formula  symmetry  case  method  remark  substitution energy E_sub [eV]
Sc8BiSb5  I-4  substitutional As on the Sb site (site 1 of 2), 1 out of 10  PET-OMat-S (machine-learned potential)  -  -0.56
chalcopyrite ZnGeP2  I-42d  substitutional Mo on the Zn site, 1 out of 8  r2SCAN meta-GGA  -  1.81
Sn3GeSi2  Cm  substitutional Pb on the Sn site (site 2 of 6), 1 out of 18  optB86b-vdW  doubtful: it includes the strain energy of another functional's geometry  0.69
orthorhombic perovskite BaTiO3  -  substitutional Au on the Ti site, 1 out of 6  MACE-MPA-0+D3(BJ) (machine-learned potential)  -  10.50
Cu2MnSiSe4  I-42m  substitutional B on the Si site, 1 out of 4  vdW-DF-cx  doubtful: it includes the strain energy of another functional's geometry  0.75
Cu2ZnSiSe4  Pmn21  substitutional Pb on the Si site, 1 out of 4  r2SCAN meta-GGA  -  0.99
TiCo2Al2  I4/mmm  substitutional Pb on the Al site, 1 out of 10  DFT-LDA  doubtful: it includes the strain energy of another functional's geometry  2.23
CaZnO2  Pnma  substitutional Ag on the Ca site, 1 out of 8  DFT-LDA  doubtful: it includes the strain energy of another functional's geometry  7.16
InCuGa2O4  P-1  Br substituting for O (site 2 of 4), 1 in 16  r2SCAN meta-GGA  -  2.39
SrRh2B2N  I4/mmm  substitutional Ca on the Sr site, 1 out of 5  r2SCAN meta-GGA  -  -0.17
Cd5Zn2Se7  Cm  substitutional S on the Se site (site 1 of 7), 1 out of 21  PET-OMat-S+D3(BJ) (machine-learned potential)  -  -0.30
B20 NiSi  P213  substitutional In on the Si site, 1 out of 16  r2SCAN+rVV10  -  0.82
ordered Sc0.25In0.5Al0.25N  Amm2  substitutional Mg on the Sc site, 1 out of 4  HSE06 hybrid DFT  doubtful: it includes the strain energy of another functional's geometry  4.27
NbMoS2Se2  Pm  substitutional P on the Se site (site 4 of 4), 1 out of 8  rVV10  -  1.34
ordered InSe0.75S0.25  P63mc  substitutional Bi on the Se site (site 3 of 3), 1 out of 18  HSE06+D3(BJ)  -  2.56
ordered Ta0.5Nb0.5As0.5P0.5  P1  substitutional Hf on the Nb site (next to 2 As and 4 P), 1 out of 12  DFT (PBEsol)  -  -0.32